First-principles data

Q: What does PBEsol give for orthorhombic SrGa$_{2}$ [Imma]?
A: The net magnetic moment is 0.00 μB per formula unit.

Q: What does r2SCAN give for hexagonal Ag$_{3}$ScO$_{3}$ [P6$_{3}$/mmc]?
A: The total spin moment is 0.00 μB per formula unit.

Q: What does r2SCAN+rVV10 give for trigonal CaAl$_{2}$S$_{4}$ [P$\bar{3}$m1]?
A: The total spin moment per formula unit is 0.00 μB.

Task: estimate the r2SCAN result for rhombohedral W$_{3}$Mo$_{3}$Al$_{2}$ [R32].
Answer: net magnetic moment 0.00 μB per formula unit